DFT results

Q: What does DFT-r2SCAN give for the ytterbium gold indium germanide Yb3AuIn3Ge2 (P-62m, hexagonal)?
A: The first-neighbor distance r(In–Ge) is 2.81 Å, the first-neighbor distance r(Au–In) is 2.86 Å and the first-neighbor distance r(Yb–Au) is 3.07 Å.

Task: estimate the DFT-r2SCAN result for ZnHoPO (R-3m, rhombohedral).
Answer: first-neighbor distance r(Ho–O) 2.23 Å and first-neighbor distance r(Zn–P) 2.35 Å

Task: estimate the r2SCAN+U result for CaVF5 (C2/c).
Answer: first-neighbor distance r(V–F) 1.89 Å and first-neighbor distance r(Ca–F) 2.21 Å

Task: estimate the r2SCAN+rVV10 result for Y3BSe6 (Cmc2_1, orthorhombic).
Answer: first-neighbor distance r(B–Se) 2.08 Å and first-neighbor distance r(Y–Se) 2.76 Å

Q: What does DFT-r2SCAN give for intermetallic Pd5PtCu6 (Cmmm, orthorhombic)?
A: The first-neighbor distance r(Pd–Cu) is 2.58 Å and the first-neighbor distance r(Pt–Cu) is 2.58 Å.

Task: estimate the DFT-r2SCAN result for V3Mn2Al2 (R-3m).
Answer: first-neighbor distance r(V–Mn) 2.49 Å and first-neighbor distance r(Mn–Al) 2.57 Å

Task: estimate the DFT-r2SCAN result for intermetallic Ba4Pt2Au (I-42d, tetragonal).
Answer: first-neighbor distance r(Ba–Pt) 3.13 Å and first-neighbor distance r(Ba–Au) 3.26 Å

Q: What does DFT-r2SCAN give for bismuth tetroxide (BiO2) (I4_1/amd, tetragonal)?
A: The first-neighbor distance r(Bi–O) is 2.22 Å.